pseudobrookite-type Ga₂TiO₅(011) surface, a half layer of O termination above GaTiO, from the bulk band edges / HSE06 / surface ionization potential (IP) 8.03 eV
O5 Sn1 Ti2(001) surface (Cmcm, #63) / r2SCAN / surface ionization potential (IP) 4.70 eV
Cd1 Mg1 S2(112) surface (P4̄m2, #115), Cd1 Mg1 S2 termination above Cd1 Mg1 S2, from the bulk band edges / HSE06 / surface ionization potential (IP) 6.92 eV
O15 Pb5 Ti4 Zr1(150) surface (Cmm2, #35), ZrTi₄O₁₀ termination above Pb₅O₅, from the bulk band edges / r2SCAN / surface ionization potential (IP) 5.55 eV
K1 Nb1 O3(112̄0) surface (R3̄, #148), 10.9 Å slab / AM05 / surface ionization potential (IP) 6.24 eV
KCu2H3Se2O10 (C2/m), (11-2) surface, ending in half a plane of O over HO (out of HO2), CuHSeO2 (out of KCuHSe2O2), HO (out of HO2), half a plane of O and Cu, from the bulk band edges / r2SCAN / surface ionization potential (IP) 7.22 eV
β-KBH₄(001) surface, 2 H termination above KB, from the bulk band edges / r2SCAN / surface ionization potential (IP) 7.01 eV
SrGe(PO4)2 (C2/m), (100) surface, ending in O over O and P, from the bulk band edges / r2SCAN / surface ionization potential (IP) 9.54 eV
scheelite-type LiScF₄(001) surface, 7.5 Å slab / r2SCAN+rVV10 / surface ionization potential (IP) 9.68 eV
O12 Si5 Zn2(100) surface (P2₁, #4) / r2SCAN / surface ionization potential (IP) 6.66 eV
Cu3 O1 P1 Se3(110) surface (Cm, #8), a half layer of Se termination above CuSe, from the bulk band edges / r2SCAN / surface ionization potential (IP) 5.16 eV
Cd2 Ge1 Se4(101) surface (I4̄2m, #121), 5.2 Å slab / r2SCAN / surface ionization potential (IP) 6.18 eV
Cl1 H1 Mn1 O1(101) surface (Pnma, #62), Cl termination above Cl, from the bulk band edges / HSE06 / surface ionization potential (IP) 7.29 eV
Ag₂ZnAlF₇ weberite(110) surface, a half layer of F termination above F and F, from the bulk band edges / HSE06 / surface ionization potential (IP) 8.07 eV
Ca2 O8 V3(110) surface (C2/m, #12), O termination above O and CaV, from the bulk band edges / HSE06 / surface ionization potential (IP) 5.96 eV
Cd2 Mg6 S7 Se1(118) surface (P4̄m2, #115) / r2SCAN / surface ionization potential (IP) 6.10 eV
Bi4 In2 S9(0001) surface (P3̄c1, #165), Bi termination above 3 S and In, from the bulk band edges / HSE06 / surface ionization potential (IP) 4.91 eV
gudmundite (FeSbS), (001) slab, Sb termination above S, from the bulk band edges / HSE06 / surface ionization potential (IP) 4.98 eV
Cd1 Te1(0001) surface (P3̄m1, #164) / r2SCAN+rVV10 / surface ionization potential (IP) 5.59 eV; vs experiment: Cd1 Te1 (F-43m): surface ionisation energy = 5.7 eV
Nb1 O5 Ta1(201̄) surface (Cc, #9), O termination above O, O, Ta, a half layer of O and Nb, from the bulk band edges / r2SCAN / surface ionization potential (IP) 9.56 eV
2H-CuScO₂(101̄1) surface (P6₃/mmc, #194), a half layer of Sc termination above O, from the bulk band edges / HSE06 / surface ionization potential (IP) 3.96 eV
In3 La2 Te6 Y1(010) surface (C2/m, #12), 20.0 Å slab / r2SCAN+SOC / surface ionization potential (IP) 3.66 eV
SnGe2Si (I-42d), (001) surface, ending in SnSi over 2 Ge, from the bulk band edges / r2SCAN / surface ionization potential (IP) 4.50 eV
Cs2Nb3O5Cl7 (C2/c), (100) surface, ending in Cs over 3 Cl, from the bulk band edges / HSE06 / surface ionization potential (IP) 7.40 eV